DFT results

At the r²SCAN level, Ca$_{3}$Pd$_{15}$Ag$_{2}$ (Cmmm) shows a ρ of 9.78 g/cm3, an energy relative to competing phases of 47 meV per atom, a crystal binding energy relative to isolated atoms of 3.99 eV per atom and a total density of states (TDOS) at E$_{F}$ of 0.97 per eV per atom.

At the r2SCAN+rVV10 level, Cs$_{2}$HgNiCl$_{6}$ (I4/mmm) shows a ρ of 4.69 g/cm3, an energy relative to competing phases of 33 meV per atom and a crystal binding energy relative to isolated atoms of 3.07 eV per atom.